First-principles data

Zr₂GaSi (Amm2) was studied in r2SCAN meta-GGA, where its Zr 4d projected DOS at the Fermi level (states/eV per Zr atom) equals 0.71, its Ga 4s projected DOS at the Fermi level (states/eV per Ga atom) equals 0.005, its Ga 4p projected DOS at the Fermi level (states/eV per Ga atom) equals 0.10 and its Si 3p projected DOS at the Fermi level (states/eV per Si atom) equals 0.057.